DFT results

PBEsol gives the Y-Pt-Au-Sn compound Y$_4$PtAu$_3$Sn$_4$ [P$\bar{4}$3m] a total spin moment of 0.00 μB per formula unit.
HSE06 gives K$_2$AuAs (potassium gold arsenide) [Cmcm] a total spin moment of 0.00 μB per formula unit.
r2SCAN+rVV10 gives PbGeS2 [Pmc21] a total spin moment of 0.00 μB per formula unit.
HSE06 gives K$_3$TaNb$_2$O$_9$ (potassium tantalum niobium oxide) [Cmm2] a total spin moment of 0.00 μB per formula unit.
r2SCAN gives Cr$_7$Ge (chromium germanide) [C2/m] (remark: the magnetic order is undecided) a total spin moment of 0.00 μB per formula unit.
r2SCAN predicts that LaYCo10 [Pmmm] has a total spin moment of 15.66 μB per formula unit.
r2SCAN gives SrCu6 [P-31m] a total spin moment of 0.00 μB per formula unit.
revTPSS predicts that the Co-Ni-Al compound Co$_2$NiAl [P4/mmm] (remark: other calculations of this phase find no net moment) has a total spin moment of 2.94 μB per formula unit.
r2SCAN predicts that Li$_2$TiO$_2$ (lithium titanium oxide) [P2$_1$/m] has a total spin moment of 0.00 μB per formula unit.
PBEsol+SOC predicts that CrO (chromium oxide) [P4$_2$/mmc] (remark: not the ground state) has a total spin moment of 3.24 μB per formula unit.
r2SCAN gives Sc$_2$MnCo$_5$B$_2$ (scandium manganese cobalt boride) [P4/mbm] a total spin moment of 0.00 μB per formula unit.
HSEsol predicts that BaSb$_2$Te$_4$ [R$\bar{3}$m] has a total spin moment of 0.00 μB per formula unit.